1. GeHfO4 in P63mc, hexagonal: r2SCAN+D3(BJ) cell volume 301.2 Å³, number of atoms in the cell 12
2. Si2CGe in Pmc21, orthorhombic: r²SCAN volume of the unit cell 119.9 Å³, number of formula units Z 2, volume per atom 14.99 Å³
3. Ni: GGA-PBE unit-cell volume (4 atoms) 43.48 Å³, volume per atom 10.87 Å³
4. TiNbCo2Cu in Ama2: r²SCAN unit cell volume 537.0 Å³, number of atoms in the cell 40
5. Hg2SeTe in P3m1, trigonal: Stillinger-Weber (force field) volume of the conventional unit cell 123.4 Å³, number of formula units Z 1
6. LiO8 in F222: vdW-DF-cx conventional cell volume (36 atoms) 358.4 Å³, volume per atom 9.956 Å³
7. ZnSnN2 in R3m: GGA-PBE volume of the unit cell (hexagonal axes, 12 atoms) 168.9 Å³
8. Pd2YAs2 in P-3m1, trigonal: PET-OMat-S (machine-learned potential) unit-cell volume (5 atoms) 100.4 Å³
9. MoWS2Se2 in P3m1, trigonal: GFN1-xTB (tight binding) (remark: doubtful: it relaxed to a cell whose proportions differ from the given one's by over 8%) unit-cell volume 108.6 Å³, number of formula units Z 1, volume per atom 18.11 Å³
10. Zn3SSe2 in Imm2: GGA-PBEsol unit-cell volume 255.1 Å³, number of formula units Z 2
11. SnSi4C3Ge2 in I-4m2, tetragonal: GGA-PBEsol volume of the unit cell (20 atoms) 303.1 Å³, volume per atom 15.16 Å³
12. GaRu2CoSc4 in R-3m, rhombohedral: r²SCAN cell volume V (hexagonal axes) 400.6 Å³, number of atoms in the cell 24